Calculated properties

zincblende ZnSe, under uniaxial strain of +3% in the [001] direction
functional: evGW0@PBEsol
calculated smallest direct gap: 2.419 eV
experiment: unstrained ZnSe (F-43m): band gap 2.8 eV (bulk)

CuZnRhF6 (P42nm)
functional: r2SCAN
energy above hull: 97 meV/atom
cohesive energy: 3.70 eV/atom
density: 5.31 g/cm³

CaCu$_2$C$_2$ (Fddd)
functional: r2SCAN
density: 5.134 g/cm³
mean distance to the nearest neighbour: 2.105 Å
lattice constant a: 6.123 Å
lattice constant b: 8.879 Å
lattice constant c: 9.100 Å
mean distance from the Cu site to its 4 nearest neighbours: 1.999 Å

pavonite (AgBi$_3$S$_5$), (001) slab
functional: r²SCAN+rVV10
remark: may be polar
surface energy: 0.50 J/m2

LaCu2GeP (P4/nmm)
functional: r2SCAN
band centre from the Fermi level (filled shells, Ge 4s): -8.67 eV
electrons per atom (filled shells, Ge 4p): 2.9
band centre from the Fermi level (filled shells, Ge 4p): -3.46 eV
electrons per atom (filled shells, P 3p): 4.0
band centre from the Fermi level (filled shells, P 3p): -4.04 eV

tetragonal AgGaS$_2$, (001) biaxial strain, ε = -1.5%
functional: MS0
energy relative to the unstrained cell: 2.091 meV/atom
mean in-plane stress, positive in tension: -0.916 GPa

SrCu$_2$O$_2$ (I4$_1$/amd), copper vacancy, defect formation energy minimized over growth conditions
functional: r²SCAN with HSE06 band edges
remark: further charges may be stable
formation energy with Fermi level at valence band top (charge 0): 1.53 eV
formation energy with Fermi level at valence band top (charge -1): 2.01 eV

Cs$_2$ZrClBr$_5$ (I4mm)
functional: r2SCAN
formation energy: -2.09 eV/atom

Ba4OI6 (P63mc)
functional: r²SCAN+rVV10
mean on site force constant (Ba): 66 N/m
mean on site force constant (O): 80 N/m
mean on site force constant (I): 39 N/m

Hf$_2$N$_2$Se (P6$_3$/mmc)
functional: PBEsol
lowest optical phonon at the zone centre (negative if imaginary): 53.19 cm⁻¹
mean electronic relative permittivity: 9.780
long-wavelength refractive index (mean over directions): 3.127

Bi$_2$O$_3$ (P-42$_1$c), lead atom occupying a bismuth lattice site
functional: DD-RSH-CAM
transition level above valence band (+1/-1): 1.53 eV
transition level below conduction band (+1/-1): 1.74 eV

Sn$_4$N (Cmce)
functional: PBEsol
volume: 22.0 Å³/atom

C6H6NO6PZn (P21/m)
functional: HSE06
calculated layer band gap: 4.05 eV

CaPt2Sb2 (P21/m)
functional: r2SCAN
calculated band gap: 0.00 eV

Na2SrZn2S4 (C2/m)
functional: r2SCAN
electrons per atom (filled shells, Zn 3d): 10
band centre from the valence band top (filled shells, Zn 3d): -6.10 eV
electrons per atom (filled shells, S 3p): 5.3
band centre from the valence band top (filled shells, S 3p): -1.71 eV

Pt$_5$Ni$_4$Cu(110) surface (P4/mmm), thickness t = 5.7 Å
functional: MACE-MPA-0 (machine-learned potential)
surface energy: 1.88 J/m2

Ti$_6$O (P-31c)
functional: r2SCAN
field gradient Vzz (Ti): -2.63 ×10²¹ V/m²
field gradient's asymmetry (Ti): 0.39
quadrupole coupling size (Ti): 15.7 MHz
highest NQR line (Ti): 3.31 MHz
field gradient Vzz (O): -0.18 ×10²¹ V/m²
field gradient's asymmetry (O): 0.00

BaAg$_6$P$_2$ (P4/mmm)
functional: r2SCAN
interband ε2 (3 eV): 8.5
interband ε2 (5 eV): 5.3

Mg$_3$In$_2$Se$_6$ (R3), conduction-band electrons
functional: HSE06 with spin–orbit coupling
Seebeck coefficient at 300 K (doping 1e+18 per cm³): -290 μV/K
Seebeck coefficient at 300 K (doping 1e+19 per cm³): -118 μV/K
Seebeck coefficient at 300 K (doping 1e+20 per cm³): -32 μV/K

Ta4WC2N3 (P3m1), neutral N vacancy (site 3 of 3), 40-atom cell, from the pure elements
functional: HSE06
remark: doubtful: it includes the strain energy of another functional's geometry
formation energy: 4.47 eV

amorphous Hf78Si22 oxynitride with 50% N
functional: r²SCAN+rVV10
remark: a learned potential made the glass
electronic dielectric constant: 5.31
static dielectric constant: 21.2

Na$_2$TlBiSe$_4$ (P2/m)
functional: r²SCAN+rVV10 shifted to the HSE06 gap
calculated onset above band gap: 0.90 eV
onset of direct absorption at 10 per μm: 1.73 eV
direct absorption at 589 nm: 9.7 per μm
efficiency of an ideal solar cell 0.5 μm thick by direct absorption: 5.2 %

BiInO3 (Pna21), V on In's site, in the growth that favours it most
functional: r²SCAN with HSE06 band edges
formation energy with Fermi level at valence band top (charge +2): -2.88 eV
formation energy with Fermi level at valence band top (charge +1): -0.92 eV
formation energy with Fermi level at valence band top (charge 0): 1.53 eV
formation energy with Fermi level at valence band top (charge -1): 4.70 eV
formation energy with Fermi level at valence band top (charge -2): 8.78 eV
formation energy with Fermi level at valence band top (charge -3): 12.14 eV

Zr$_2$PtAl$_3$ (P6$_3$/mmc)
functional: r2SCAN
volume: 17.2 Å³/atom